Computed values

* Mo10W [C2/m]: MACE-MPA-0 (machine-learned potential) unit cell volume (22 atoms) 345.2 Å³
* CaAl4O7 [R-3]: r²SCAN+rVV10 cell volume (hexagonal axes, 36 atoms) 537.1 Å³
* IrZn [Pm-3m]: PET-OMat-S (machine-learned potential) cell volume 27.94 Å³, number of atoms in the cell 2, volume per atom 13.97 Å³
* CsReCl6 [R-3]: DFT (r2SCAN) unit cell volume (hexagonal axes) 688.8 Å³, number of formula units Z 3
* CrNiO4Zn [Imma]: r²SCAN+U cell volume 283.9 Å³, number of atoms in the cell 28, volume per atom 10.14 Å³
* N6Nb5Ta [P-62m]: DFT (LDA) unit cell volume 125.6 Å³, number of formula units Z 1, volume per atom 10.47 Å³
* FeRh3 [Pm-3m]: DFT (r2SCAN) unit cell volume 53.88 Å³, number of formula units Z 1
* WMo2 [Fmmm]: DFT-PBEsol cell volume 184.8 Å³, number of formula units Z 4
* PbHg2Sc3Hf3N5 [R3m]: DFT-PBEsol unit cell volume (hexagonal axes) 619.9 Å³, number of atoms in the cell 42
* C3N6Y2 [C2/m]: HISS unit cell volume 277.4 Å³, number of formula units Z 2
* BeCd3S6Zn2 [P3m1]: DFT-PBEsol cell volume V (12 atoms) 252.7 Å³
* BiIrS [P2_13]: DFT (r2SCAN) cell volume 236.8 Å³, number of atoms in the cell 12
* Heusler MnNi2Si: DFT (r2SCAN) cell volume V (Z = 4) 181.6 Å³, volume per atom 11.35 Å³
* AgCl6Cs2Rb3 [C2/m]: r²SCAN+rVV10 cell volume V 843.8 Å³, number of formula units Z 2, volume per atom 35.16 Å³
* BaBi2Pd [Cmcm]: DFT-PBEsol cell volume 480.5 Å³, number of atoms in the cell 16
* InSnZn4Zr6 [I4/mmm]: r²SCAN+D3(BJ) volume of the unit cell (24 atoms) 459.9 Å³, volume per atom 19.16 Å³